According to DFT-LDA, titanium diselenide (TiSe2) [P63/mmc] has a conventional cell volume (6 atoms) of 122.3 Å³ and a volume per atom of 20.38 Å³. At the r²SCAN level, the Y-Au compound YAu [Cmcm] shows a conventional cell volume (8 atoms) of 190.3 Å³. At the r²SCAN level, InAlSb2 (indium aluminum antimonide) [P3m1] shows a conventional cell volume of 129.0 Å³ and a number of formula units Z of 1. At the r²SCAN+rVV10 level, Sr3CaTi4O12 (strontium calcium titanium oxide) [C2] shows a conventional cell volume of 466.4 Å³, a number of formula units Z of 2 and a volume per atom of 11.66 Å³. According to r²SCAN, SrCd2Bi2 [P-3m1] has a conventional cell volume of 163.7 Å³, a number of formula units Z of 1 and a volume per atom of 32.74 Å³. At the r²SCAN+U level, double perovskite NiMnIn2O6 shows a conventional cell volume of 208.2 Å³ and a number of formula units Z of 2. According to DFT-LDA, rock-salt tin monoselenide has a conventional cell volume (Z = 4) of 203.7 Å³. According to r²SCAN, Nb4Fe7Ge (niobium iron germanide) [P-3m1] has a conventional cell volume (Z = 1) of 165.2 Å³. According to GGA-PBE, Ca3BPO3 [P63/mmc] has a conventional cell volume (16 atoms) of 270.0 Å³. According to SevenNet-l3i5 (machine-learned potential), Lu2Cu2Co2As3P [C2] has a conventional cell volume of 313.8 Å³ and a number of formula units Z of 2. At the r²SCANh level, AgZn2BO4 [I-42m] shows a conventional cell volume of 165.0 Å³, a number of atoms in the cell of 16 and a volume per atom of 10.31 Å³. According to MACE-MPA-0 (machine-learned potential), MgCdAl4O8 (magnesium cadmium aluminum oxide) [F-43m] has a conventional cell volume of 576.3 Å³, a number of formula units Z of 4 and a volume per atom of 10.29 Å³. At the GGA-PBEsol level, Ga2AlP2Bi [I-4m2] shows a conventional cell volume of 282.8 Å³, a number of formula units Z of 2 and a volume per atom of 23.57 Å³. At the r²SCAN level, GaSBr7 [Pc] shows a conventional cell volume of 626.2 Å³ and a number of formula units Z of 2. At the GGA-PBEsol level, FeCo2Pt [Pmmm] shows a conventional cell volume (4 atoms) of 47.80 Å³ and a volume per atom of 11.95 Å³. At the r²SCAN+rVV10 level, MgSb3 [Im-3m] shows a conventional cell volume (8 atoms) of 220.8 Å³ and a volume per atom of 27.60 Å³.